Simulation summary

formula & space group & method & remark & result \\
\hline
Cu$_{2}$Se$_{4}$SnSr & I$\bar{4}$ & DFT (r2SCAN) & - & total spin moment 0.00 μB/formula unit \\
CoFe$_{3}$ & P4/mmm & DFT (LDA) & - & magnetic moment per formula unit 9.13 μB \\
Sr3Cr2O8 & R-3m & r2SCAN+rVV10 & - & total magnetic moment 2.00 μB per formula unit \\
C$_{2}$CoMnO$_{6}$ & R$\bar{3}$ & DFT-PBE & another spin order may be lower & magnetic moment 2.0 μB/formula unit \\
PtCo2Cu3 & P-6m2 & DFT-PBEsol & another spin order may be lower & magnetic moment 3.41 μB per formula unit \\
CsCrO₂ & Fd3̄m, No. 227 & DFT-PBEsol & another spin order may be lower & total magnetic moment per formula unit 3.0 μB \\
FeNbO$_{4}$ & Cmmm & DFT-PBE & not the ground state & magnetic moment 4.90 μB/formula unit \\
hexagonal delafossite AgFeO$_{2}$ & - & r2SCAN+U & - & total magnetic moment 0.00 μB/formula unit \\
InNp$_{3}$O$_{12}$Rb$_{2}$ & C2/m & r2SCAN+U & - & total spin moment 0.00 μB/formula unit \\
LuTeCl & P21/m & DFT-PBE & - & magnetic moment per formula unit 0.00 μB \\
BiTeV & Pmn2$_{1}$ & BEEF-vdW & not the ground state & total magnetic moment 2.07 μB/formula unit \\
AsBaGeMn$_{2}$ & P4/mmm & DFT (r2SCAN) & - & magnetic moment 0.00 μB per formula unit \\
BiFe$_{2}$NaO$_{6}$ & R3 & AM05 & another spin order may be lower & magnetic moment 6.87 μB per formula unit \\
RbBa2Ca2H9 & R-3m & r2SCAN+rVV10 & - & total spin moment per formula unit 0.00 μB \\
BNi$_{2}$Zn & Amm2 & DFT (r2SCAN) & - & total spin moment per formula unit 0.00 μB \\
Co$_{3}$CrFe$_{3}$Ge$_{2}$Nb$_{3}$ & P3m1 & DFT (r2SCAN) & - & total spin moment 4.57 μB/formula unit \\